Q: What does r2SCAN+rVV10 give for K28H26O [Cm]?
A: The net magnetic moment is 0.00 μB/formula unit.

Task: estimate the r²SCAN result for FeMoO4 [I4_1md].
Answer: net magnetic moment 0.00 μB/formula unit

Task: estimate the r²SCAN result for TiV5Ru6 [Immm].
Answer: net magnetic moment 3.83 μB/formula unit

Task: estimate the r²SCAN result for pyrite-type AuSb2.
Answer: net magnetic moment 0.00 μB/formula unit